DFT results

FeB2O4 (I-4) / HSE / total magnetic moment: 0.00 μB per formula unit
CoFe (R-3m) / GGA-PBEsol / total magnetic moment: 3.86 μB per formula unit